With r2SCAN+U with spin–orbit coupling, we obtain for hole carriers in Cs$_{2}$F$_{6}$Ni (space group Fm$\bar{3}$m) (remark: The holes are so heavy that they may hop rather than move in bands, which the calculation assumes) a Seebeck coefficient at 600 K (doping 1e+18 per cm³) of 876 μV/K, a Seebeck coefficient at 600 K (doping 1e+19 per cm³) of 678 μV/K, a Seebeck coefficient at 600 K (doping 1e+20 per cm³) of 480 μV/K and a Seebeck coefficient at 600 K (doping 1e+21 per cm³) of 285 μV/K.

With r2SCAN with spin–orbit coupling, we obtain for conduction electrons in F$_{6}$InScSn (space group P3m1) a Seebeck coefficient at 600 K (doping 1e+18 per cm³) of -655 μV/K, a Seebeck coefficient at 600 K (doping 1e+19 per cm³) of -458 μV/K, a Seebeck coefficient at 600 K (doping 1e+20 per cm³) of -275 μV/K and a Seebeck coefficient at 600 K (doping 1e+21 per cm³) of -137 μV/K.

Calculations on conduction electrons in I-Cu$_{2}$S$_{4}$W (space group I$\bar{4}$2m) with HSE06 with spin–orbit coupling yield a Seebeck coefficient at 600 K (doping 1e+18 per cm³) of -698 μV/K, a Seebeck coefficient at 600 K (doping 1e+19 per cm³) of -500 μV/K, a Seebeck coefficient at 600 K (doping 1e+20 per cm³) of -308 μV/K and a Seebeck coefficient at 600 K (doping 1e+21 per cm³) of -153 μV/K.

With HSE06 with spin–orbit coupling, we obtain for electrons in Ga2Se5 (space group I4/m) a Seebeck coefficient at 600 K (doping 1e+18 per cm³) of -626 μV/K, a Seebeck coefficient at 600 K (doping 1e+19 per cm³) of -429 μV/K, a Seebeck coefficient at 600 K (doping 1e+20 per cm³) of -246 μV/K and a Seebeck coefficient at 600 K (doping 1e+21 per cm³) of -97 μV/K.

Calculations on hole carriers in PRhS$_{4}$ (space group P$\bar{1}$) with HSE06 with spin–orbit coupling yield a Seebeck coefficient at 600 K (doping 1e+18 per cm³) of 738 μV/K, a Seebeck coefficient at 600 K (doping 1e+19 per cm³) of 539 μV/K, a Seebeck coefficient at 600 K (doping 1e+20 per cm³) of 342 μV/K and a Seebeck coefficient at 600 K (doping 1e+21 per cm³) of 155 μV/K.

With HSE06 with spin–orbit coupling, we obtain for conduction electrons in CaGa$_{2}$ (space group P6$_{3}$/mmc) a Seebeck coefficient at 600 K (doping 1e+18 per cm³) of -21 μV/K, a Seebeck coefficient at 600 K (doping 1e+19 per cm³) of -21 μV/K, a Seebeck coefficient at 600 K (doping 1e+20 per cm³) of -23 μV/K and a Seebeck coefficient at 600 K (doping 1e+21 per cm³) of -35 μV/K.

With r2SCAN with spin–orbit coupling, we obtain for conduction electrons in CaO$_{3}$Si-walstromite a Seebeck coefficient at 600 K (doping 1e+18 per cm³) of -495 μV/K, a Seebeck coefficient at 600 K (doping 1e+19 per cm³) of -300 μV/K and a Seebeck coefficient at 600 K (doping 1e+20 per cm³) of -126 μV/K.

With HSE06 with spin–orbit coupling, we obtain for hole carriers in C$_{6}$CoN$_{6}$Rb$_{3}$ (space group P2$_{1}$/c) (remark: The holes are so heavy that they may hop rather than move in bands, which the calculation assumes) a Seebeck coefficient at 600 K (doping 1e+18 per cm³) of 811 μV/K, a Seebeck coefficient at 600 K (doping 1e+19 per cm³) of 613 μV/K, a Seebeck coefficient at 600 K (doping 1e+20 per cm³) of 414 μV/K and a Seebeck coefficient at 600 K (doping 1e+21 per cm³) of 219 μV/K.

With r2SCAN with spin–orbit coupling, we obtain for conduction electrons in C$_{6}$H$_{16}$O$_{4}$SSn (space group P$\bar{1}$) a Seebeck coefficient at 600 K (doping 1e+18 per cm³) of -571 μV/K, a Seebeck coefficient at 600 K (doping 1e+19 per cm³) of -374 μV/K, a Seebeck coefficient at 600 K (doping 1e+20 per cm³) of -186 μV/K and a Seebeck coefficient at 600 K (doping 1e+21 per cm³) of -37 μV/K.

Calculations on holes in Li4Pt3Si (space group R32) with HSE06 with spin–orbit coupling yield a Seebeck coefficient at 600 K (doping 1e+18 per cm³) of 3 μV/K, a Seebeck coefficient at 600 K (doping 1e+19 per cm³) of 3 μV/K, a Seebeck coefficient at 600 K (doping 1e+20 per cm³) of 4 μV/K and a Seebeck coefficient at 600 K (doping 1e+21 per cm³) of 6 μV/K.

With HSE06 with spin–orbit coupling, we obtain for hole carriers in PSnSr (space group P4/nmm) a Seebeck coefficient at 600 K (doping 1e+20 per cm³) of -5 μV/K and a Seebeck coefficient at 600 K (doping 1e+21 per cm³) of -8 μV/K.

Calculations on holes in CaO (space group Pm-3m) with HSE06 with spin–orbit coupling yield a Seebeck coefficient at 600 K (doping 1e+18 per cm³) of 696 μV/K, a Seebeck coefficient at 600 K (doping 1e+19 per cm³) of 498 μV/K, a Seebeck coefficient at 600 K (doping 1e+20 per cm³) of 303 μV/K and a Seebeck coefficient at 600 K (doping 1e+21 per cm³) of 134 μV/K.